DFT results

1. cubic Mn$_9$Co$_{16}$Si$_7$ [Fm-3m, cubic]: DFT-r2SCAN total spin moment per formula unit 43.00 μB
2. monoclinic K$_2$PaSb$_2$Se$_6$ [C2/m, monoclinic]: r²SCAN+rVV10 magnetic moment 0.00 μB per formula unit
3. cubic Cs$_2$KNiF$_6$ [Fm-3m, cubic]: TPSS net magnetisation per formula unit 1.0 μ_B
4. SrMnGa2O6 [I41/a]: r²SCAN+U (remark: the magnetic order is undecided) magnetic moment per formula unit 3.0 μB
5. MgAg2CrF7 [Imma]: PBE+U (remark: other calculations of this phase find no net moment) total magnetic moment 3.00 μB per formula unit
6. monoclinic K$_3$P$_4$F$_3$ [P2/m, monoclinic]: DFT-r2SCAN net magnetisation per formula unit 0.00 μ_B
7. hexagonal Lu$_3$AgAu$_2$Al$_3$ [P-62m, hexagonal]: DFT-r2SCAN magnetic moment 0.00 μB per formula unit
8. Na2CdIrO4 [C2/m]: DFT-r2SCAN total magnetic moment 1.00 μB per formula unit
9. monoclinic ScRu$_3$Ge [P2/m, monoclinic]: DFT-r2SCAN total magnetic moment 0.00 μB per formula unit
10. carlfriesite (CaTe$_3$O$_8$): r²SCAN+rVV10 total spin moment 0.00 μB/formula unit
11. hexagonal Ca(SH)I [P6$_3$mc, hexagonal]: r²SCAN+rVV10 magnetic moment 0.00 μB/formula unit
12. tetragonal CaNi$_4$B$_4$ [P4$_2$/nmc, tetragonal]: DFT-r2SCAN magnetic moment 0.00 μB/formula unit
13. C15 LaPt$_2$: DFT-PBE magnetic moment 0.00 μB per formula unit
14. monoclinic CsAgPuBr$_5$ [C2/c, monoclinic]: r²SCAN+rVV10 total magnetic moment 5.00 μB per formula unit
15. tetragonal CeCu2Sn2 [I4/mmm]: DFT-HSE06 (remark: another spin order may be lower) total magnetic moment 1.01 μB/formula unit
16. Li4AgCl5 [I4/mmm]: r²SCAN+rVV10 total magnetic moment per formula unit 0.00 μB
17. InGaCuO4 [R3m]: DFT-r2SCAN magnetic moment 1.01 μB/formula unit
18. orthorhombic TaCoGe [Pnma, orthorhombic]: DFT-PBE magnetic moment 0.00 μB per formula unit
19. tetragonal In$_2$MnPbTe$_4$ [I-42m, tetragonal]: LAK magnetic moment 0.00 μB/formula unit
20. orthorhombic Mn$_2$FeCl$_6$ [Pbcn, orthorhombic]: r²SCAN+U+rVV10 net magnetisation per formula unit 0.00 μ_B
21. cubic PdCuCd$_2$ [Fm-3m, cubic]: DFT-PBEsol magnetic moment 0.00 μB per formula unit
22. Hf2Ta4Rh7GeSb5Te [P1]: DFT-r2SCAN total spin moment 0.00 μB/formula unit
23. monoclinic CuC$_4$N$_3$ [C2/c, monoclinic]: r²SCAN+rVV10 total magnetic moment 0.00 μB per formula unit
24. hexagonal Li$_2$Cd [P6$_2$22, hexagonal]: DFT-r2SCAN net magnetic moment 0.00 μB/formula unit